Na16In4SnTe12 (I23) by r²SCAN with the gap of HSE06, with independent particles → extinction coefficient k of the film at 248 nm 1.79, thin-film refractive index (n) at λ = 248 nm 2.51